DFT results

gallium aluminum phosphide (GaAl₄P₅) (I4̄m2, No. 119) by DFT (r2SCAN) → volume of the unit cell 410.0 Å³, number of formula units Z 2
NaAlSe2 (I4/mcm) by DFT (r2SCAN) → unit-cell volume 370.1 Å³, number of atoms in the cell 16
Ba2AlTaO6 (Fm-3m) by vdW-DF-cx → cell volume V 506.9 Å³, number of formula units Z 4
graphite (C) (P6₃/mmc, No. 194) by DFT (PBEsol) → unit-cell volume (4 atoms) 38.12 Å³, volume per atom 9.530 Å³
MnPd4Ni (P-1) by MACE-MPA-0 (machine-learned potential) → cell volume 87.90 Å³, number of formula units Z 1, volume per atom 14.65 Å³
C₁₂H₉N₂O₅PV (P2₁/m, No. 11) by r²SCAN+rVV10 → unit cell volume 588.0 Å³, number of atoms in the cell 60, volume per atom 9.800 Å³
Zr3CuAs (Cmcm) by BEEF-vdW → cell volume 412.5 Å³, number of atoms in the cell 20
NiInAtO₆ (P4₂nm, No. 102) by r²SCAN+U → conventional cell volume (Z = 2) 220.1 Å³, volume per atom 12.23 Å³
Sc11In9Ga4 (Cmmm) by DFT (r2SCAN) → unit cell volume 1016 Å³, number of atoms in the cell 48
BaTiO3 (Amm2) by PET-OMat-S+D3(BJ) (machine-learned potential) → unit cell volume (Z = 2) 131.4 Å³
Y₃Cu₂PdIn₃ intermetallic (P6̄2m, No. 189) by optB88-vdW → cell volume V 193.6 Å³, number of formula units Z 1
gadolinium cobalt germanide (GdCo₂Ge₂) (I4/mmm, No. 139) by DFT (r2SCAN) → volume of the conventional unit cell (Z = 2) 157.3 Å³